Simulation summary

PET-OMat-S (machine-learned potential) predicts that tetragonal thallium monoselenide has a unit cell volume (Z = 8) of 486.2 Å³ and a volume per atom of 30.39 Å³. r2SCAN predicts that YPdAs2 (space group No. 129) has a unit cell volume (8 atoms) of 157.1 Å³. HSE06 gives Co2AgGa2 (space group No. 164) (remark: doubtful) a unit cell volume of 82.64 Å³ and a number of formula units Z of 1. r2SCAN gives AgZn2AlTe4 (space group No. 82) a unit cell volume of 473.8 Å³ and a number of formula units Z of 2. r2SCAN predicts that γ-TaNO has a unit cell volume of 324.4 Å³ and a number of atoms in the cell of 24. r2SCAN gives Sc6Zr21C26 (space group No. 225) a unit cell volume (212 atoms) of 2813 Å³. r2SCAN predicts that MgZn4Se5 (space group P3m1) has a unit cell volume of 468.8 Å³ and a number of formula units Z of 2. r2SCAN+rVV10 predicts that UMoO6 (space group P-1) has a unit cell volume (32 atoms) of 468.2 Å³ and a volume per atom of 14.63 Å³. PBEsol predicts that L12 ScPt3 (space group No. 221) has a unit cell volume of 61.72 Å³ and a number of atoms in the cell of 4. LDA gives YTeF (space group No. 194) a unit cell volume of 278.1 Å³ and a number of atoms in the cell of 12. optB88-vdW predicts that Ba2SH2 (space group No. 139) has a unit cell volume of 233.8 Å³, a number of formula units Z of 2 and a volume per atom of 23.38 Å³. HSE06 gives FeMo(SO4)3 (space group No. 148) a unit cell volume (hexagonal axes, 102 atoms) of 1383 Å³. r2SCAN predicts that RaBaReO4 (space group I4mm) has a unit cell volume (14 atoms) of 224.7 Å³. MACE-MPA-0 (machine-learned potential) gives Hf3Zr2In3 (space group No. 71) a unit cell volume of 351.2 Å³, a number of atoms in the cell of 16 and a volume per atom of 21.95 Å³. r2SCAN+D3(BJ) gives MgMoO4 (magnesium molybdate) (space group No. 15) a unit cell volume (24 atoms) of 267.2 Å³ and a volume per atom of 11.13 Å³. PET-OMat-S+D3(BJ) (machine-learned potential) predicts that Mg2Hg3Te5 (space group I-4m2) has a unit cell volume of 684.7 Å³ and a number of formula units Z of 2. HSE06+D3 predicts that SnO (space group P4/ncc) has a unit cell volume (Z = 20) of 757.2 Å³. HSE06 gives Fe7Re6 (space group R-3m) (remark: doubtful) a unit cell volume (hexagonal axes, 39 atoms) of 513.5 Å³. MACE-MPA-0 (machine-learned potential) predicts that HgMn6Te7 (space group No. 119) has a unit cell volume (Z = 2) of 940.3 Å³. optB88-vdW gives Pb3SeTe2 (space group No. 164) a unit cell volume of 203.6 Å³ and a number of atoms in the cell of 6. r2SCAN gives Cu2HgSiS2Te2 (space group No. 42) a unit cell volume of 755.9 Å³ and a number of formula units Z of 4. r2SCAN predicts that Co7Pd (space group No. 187) has a unit cell volume of 90.32 Å³ and a number of formula units Z of 1. PBEsol predicts that LiS (lithium persulfide) (space group No. 2) has a unit cell volume (4 atoms) of 68.85 Å³. r2SCAN predicts that MoRuSi (space group No. 62) has a unit cell volume (12 atoms) of 167.2 Å³. r2SCAN+rVV10 gives Li4Y3UTe8 (space group No. 166) a unit cell volume (hexagonal axes) of 1382 Å³ and a number of atoms in the cell of 48. PBEsol gives MgAg2SiS4 (space group I-42m) a unit cell volume of 337.4 Å³ and a number of formula units Z of 2. PET-OMAD-S (machine-learned potential) gives VRu2Si (space group No. 123) a unit cell volume (Z = 1) of 50.52 Å³. SevenNet-0 (machine-learned potential) predicts that K2AgAs (space group No. 63) has a unit cell volume (Z = 4) of 501.8 Å³. r2SCAN gives NaPt2Se3 (space group No. 186) a unit cell volume of 550.8 Å³ and a number of atoms in the cell of 24. HSE06 gives ZnSnF6 (zinc hexafluorostannate) (space group No. 148) a unit cell volume (hexagonal axes, Z = 3) of 287.4 Å³ and a volume per atom of 11.97 Å³. GFN1-xTB (tight binding) predicts that ZrS2 (space group Fm-3m) has a unit cell volume of 244.9 Å³ and a number of formula units Z of 4. r2SCAN gives KGd4H3Br8 (space group No. 6) a unit cell volume of 457.0 Å³ and a number of atoms in the cell of 16.